Simulation summary

[PBEsol] tetragonal NiIn₂ [I4/mcm, #140]: density of states within about 0.2 eV of the Fermi level = 0.446 states/eV per atom, Drude plasma energy (mean over directions) = 6.517 eV, Drude plasma energy (in the basal plane) = 6.966 eV, Drude plasma energy (along c) = 5.511 eV, resistivity times mean free path, ρλ (mean over directions) = 10.31 10⁻¹⁶ Ω m², resistivity times mean free path, ρλ (in the basal plane) = 9.498 10⁻¹⁶ Ω m²
[HSEsol] Cs2CdZnAs2 [P-6m2]: formation energy = -0.5 eV per atom